Computed values

At the DFT-r2SCAN level, AgF2 (space group I212121) shows a total spin moment per formula unit of 0.00 μB.

According to optB86b-vdW, full-Heusler MnRh₂Sb (space group Fm-3m) has a total spin moment per formula unit of 4.71 μB.

At the DFT-r2SCAN level, Dy5AsS5 (space group C2/m) (remark: 4f moments left out) shows a total spin moment per formula unit of 0.00 μB.

At the DFT-r2SCAN level, CoGe₆Lu₂ (space group C2/m) shows a total spin moment per formula unit of 0.00 μB.

According to DFT-r2SCAN, Hf₂O₄SYb (space group Cmcm) has a total spin moment per formula unit of 0.00 μB.

According to DFT (LDA), Au₅Mn₂Sb (space group I4/mmm) has a total spin moment per formula unit of 0.00 μB.

According to DFT-PBE, Mo₅P₄ (space group I4/m) has a total spin moment per formula unit of 0.00 μB.

According to HSE03, CrN₅Nb₄ (space group I4/mmm) (remark: not the ground state) has a total spin moment per formula unit of 3.24 μB.